Compound, Space group, Theory, Result
elpasolite Cs2NaMoCl6, -, r²SCAN+rVV10, unit cell volume (40 atoms) 1107 Å³
V2NbRu, "P4/mmm, #123", PBEsol, cell volume 56.09 Å³; number of formula units Z 1